DFT results

With HSE12s, we obtain for orthorhombic Ag₃Y₆Al₂In (space group Immm) a conventional cell volume (Z = 2) of 596.3 Å³ and a volume per atom of 24.85 Å³.